| Compound | Space group | Case | Method | Remark | Result |
|---|---|---|---|---|---|
| ScIr2 on AlGaN2(000-1) | - | - | DFT-r2SCAN | - | interface energy 1.63 J/m² |
| BaSrAuBi | F-43m, No. 216 | - | r2SCAN+rVV10 | - | mean electron mass 0.16 electron masses |
| CS2 | Pa-3, No. 205 | - | PET-OMat-S+D3(BJ) (machine-learned potential) | - | volume 26.6 Å³ per atom |
| Si2CSn | Fmm2, No. 42 | (010) biaxial strain, ε = +1.5% | DFT-r2SCAN | - | energy relative to the unstrained cell 5.725 meV/atom; mean in-plane stress, positive in tension 3.195 GPa |
| Tl2PbMo2O8 | R-3m | - | DFT-r2SCAN | elastically unstable | elastic constant (C11) 52.7 GPa; elastic constant (C12) 32.9 GPa; elastic constant (C13) 32.5 GPa; elastic constant (C33) 82.8 GPa; elastic constant (C44) 0.0 GPa; elastic constant (C14) 5.0 GPa |
| Y5Ru2O12 | C2/m | - | DFT-r2SCAN | - | shear modulus 74 GPa; Young's modulus 195 GPa |
| n = 2 Ruddlesden–Popper Ba3Hf2S7 | - | shear strain of +1.2% between the [110] and [001] directions | B3LYP | - | calculated band gap 1.93 eV |
| Nd2Ti2O5S2 | I4/mmm, No. 139 | - | DFT-r2SCAN | - | bulk modulus 136 GPa |
| Ba3V2O8 | R-3m | La on Ba's site, site 6c at 0 0 0.21 | r2SCAN with HSE06 band edges | further charges may be stable | transition level above valence band (+1/0) 4.20 eV; transition level below conduction band (+1/0) 1.18 eV |
| Ca3BiP | Pnma, No. 62 | - | r2SCAN+rVV10 | - | highest phonon frequency 345 cm-1; highest longitudinal phonon frequency at gamma 345 cm-1; mean phonon frequency 155 cm-1; Debye temperature of the mean phonon frequency 298 K; widest phonon gap 0 cm-1; zero point energy 28.9 meV/atom |
| CrB-type MnB | - | - | DFT-r2SCAN | - | mean Bader charge (Mn) 0.69 e; mean Bader charge (B) -0.69 e |
| calcite-type VBO3 | - | - | r2SCAN+U | - | lowest optical vibration at Γ 249 cm⁻¹ |
| Hf2Sb | I4/mmm, No. 139 | - | DFT-r2SCAN | - | mean Bader charge (Hf) 0.65 e; mean Bader charge (Sb) -1.30 e |
| BaAu2O2 | I41/amd, No. 141 | - | SCAN+rVV10 | - | mean electron mass 0.32 electron masses |
| NbCo4Ga | F-43m, No. 216 | - | DFT-r2SCAN | - | electrons per atom (filled shells, Nb 4d) 4.4; band centre from the Fermi level (filled shells, Nb 4d) -3.01 eV; electrons per atom (filled shells, Co 3d) 7.8; band centre from the Fermi level (filled shells, Co 3d) -2.88 eV; electrons per atom (filled shells, Ga 4s) 1.2; band centre from the Fermi level (filled shells, Ga 4s) -7.78 eV |
| Sr4Hf1.143Ti1.857O10 | I4/mmm, No. 139 | configurationally random alloy | DFT-HSE06 | - | calculated band gap 3.78 eV |
| RbIn2TaCl8 | P2/m, No. 10 | - | r2SCAN+rVV10 shifted to the HSE06 gap | - | refractive index at long wavelengths 2.24; electronic permittivity 5.00; refractive index at 589 nm 2.37; birefringence at long wavelengths 0.542; birefringence at 589 nm 1.275; onset of direct absorption at 1 per μm 1.56 eV |
| SrRhF6 | Fm-3m, No. 225 | - | DFT-r2SCAN | - | distance to the next valence band of its spin 0.00 eV |
| Kr | P63/mmc, No. 194 | - | HSE06+D3 | - | volume 57.0 Å³ per atom |
| V2Fe3Ge | P63/mmc, No. 194 | - | DFT-r2SCAN | - | interband ε2 (0.5 eV) 79; interband ε2 (0.75 eV) 57; interband ε2 (1 eV) 40; interband ε2 (1.25 eV) 31; interband ε2 (1.5 eV) 27; interband ε2 (2 eV) 22 |
| ordered inverse spinel Zn2TiO4 (001) surface | - | top layer half a plane of Zn, then O | DFT-r2SCAN | - | filled surface states above valence top 0.25 eV; tensile surface stress averaged over directions 0.7 N/m |
| LaIn8 | I4/mmm, No. 139 | - | DFT-r2SCAN | - | field gradient Vzz (La) -0.07 ×10²¹ V/m²; field gradient's asymmetry (La) 0.00; quadrupole coupling size (La) 0.346 MHz; highest NQR line (La) 0.074 MHz |
| TiNbSe4 | C2/m, No. 12 | - | r2SCAN+rVV10 | - | field gradient Vzz (Ti) -3.22 ×10²¹ V/m²; field gradient's asymmetry (Ti) 0.19; quadrupole coupling size (Ti) 19.2 MHz; highest NQR line (Ti) 4.11 MHz; field gradient Vzz (Nb) -6.47 ×10²¹ V/m²; field gradient's asymmetry (Nb) 0.15 |
| C17H12ClNO | P-1, No. 2 | - | r2SCAN+rVV10 | - | quadrupole coupling size (N) 3.39 MHz; highest NQR line (N) 2.90 MHz; field gradient Vzz (Cl) 34.5 ×10²¹ V/m²; field gradient's asymmetry (Cl) 0.08; quadrupole coupling size (Cl) 68.1 MHz; highest NQR line (Cl) 34.1 MHz |